Calculated properties

the calcium palladium arsenide CaPd$_4$As$_2$ [P4$_2$/mnm, tetragonal] was studied in r2SCAN, where its volume-normalised absorption cross-section of a small spherical particle in water over 400–700 nm equals 25 μm²/μm³ and its volume-normalised absorption cross-section of a small spherical particle in water over 700–1350 nm equals 5.5 μm²/μm³.
ordered BeGeAs$_{1.5}$P$_{0.5}$ [C2, monoclinic] was studied in r²SCAN shifted to the HSE06 gap, where its static index of refraction (electronic only) equals 3.21, its electronic contribution to the dielectric constant equals 10.3, its real part of the complex refractive index at 589 nm equals 3.67, its Δn(λ → ∞) equals 0.070, its birefringence at 589 nm equals 0.132 and its E$_{onset}$ (direct absorption, α = 1/μm) equals 2.48 eV.
intermetallic Mg$_4$RhCu$_3$ [P4/mmm, tetragonal] was studied in WC, where its DOS near E$_F$ (about ±0.4 eV) equals 0.394 states/eV per atom.
Within HSE06, Al$_{Zn}$ in ZnP$_2$S$_6$ [C2/c, monoclinic] is found to have a (+1/-1) thermodynamic transition level above the valence band edge of 1.78 eV and a (+1/-1) thermodynamic transition level below the conduction band edge of 1.27 eV.
Within r²SCAN with HSE06 band edges, Sm on Ca's site in Ca4Nb2O9 [P21/c] (site 4e at 0.29 0.5 0.77) (remark: further charges may be stable) is found to have a number of unpaired electrons outside 4f shells in charge state +1 of 0.00 and a number of unpaired electrons outside 4f shells in charge state 0 of 1.
Within SevenNet-0 (machine-learned potential), BaAu2SiO3Se [P1] is found to have a minimum optical phonon frequency ω$_{min}$ at the Γ point (imaginary modes negative) of 39.08 1/cm.
Within PBEsol, the lanthanum lutetium oxide La$_5$Lu$_3$O$_{12}$ [Pm, monoclinic] is found to have a mean electronic dielectric constant ε$_∞$ of 5.139 and a zero-frequency electronic refractive index (directional average) of 2.267.
Within r2SCAN, 99Ru Mössbauer spectroscopy of intermetallic Ta$_6$WRu$_5$ [Immm, orthorhombic] is found to have an average Mössbauer isomer shift (IS) referenced to ruthenium metal of -0.02 mm/s.
intermetallic MgMo$_4$Ir$_5$ [P4/mmm, tetragonal] was studied in r2SCAN, where its resistivity–mean free path product along the worst axis equals 14.4 ×10⁻¹⁶ Ω m².
Within r²SCAN+U, the manganese gallium tungsten oxide MnGa$_2$WO$_8$ [Cmmm, orthorhombic] is found to have a C$_{11}$ of 593 GPa, a C$_{12}$ of 33.0 GPa, a C$_{13}$ of 131 GPa, a C$_{22}$ of 280 GPa, a C$_{23}$ of 142 GPa and a C$_{33}$ of 496 GPa.
intermetallic Ti$_3$Cu$_2$Al [P4/mmm, tetragonal] was studied in PBEsol, where its C33 equals 190.5 GPa, its C44 equals 95.93 GPa, its Drude plasma energy ħω_p averaged over directions equals 4.410 eV, its bare in-plane plasma frequency ω$_p$,ab equals 4.823 eV, its ħω_p,c equals 3.438 eV and its bulk resistivity × MFP, directional mean equals 9.421 10⁻¹⁶ Ω m².
NpAsTe [P4/nmm, tetragonal] (+3% axial strain along [001] at fixed cross-section) was studied in PBEsol, where its net magnetic moment μ equals 1.21 μB per atom.
VSbO$_2$ [C2/m, monoclinic] was studied in r²SCAN+U, where its imaginary part of the interband dielectric function at 3 eV equals 2.2 and its imaginary part of the interband dielectric function at 5 eV equals 4.4.
119Sn Mössbauer spectroscopy of intermetallic LiErSn [P6$_3$mc, hexagonal] was studied in r2SCAN, where its ⟨δ⟩ relative to CaSnO$_3$ or SnO$_2$ equals 1.73 mm/s.
The (110) surface of Bi3NbO7 [C2221] was studied in r2SCAN (remark: perhaps lowered by a distortion), where its surface energy per unit area equals 0.57 J/m^2.
Within HSE06, epsilon-plutonium (remark: not the ground state) is found to have a DOS near E$_F$ (about ±0.2 eV) of 1.516 states/eV per atom, a degree of spin polarisation around E$_F$ of 70.06 % and a maximum site-projected spin moment of 5.316 μ_B.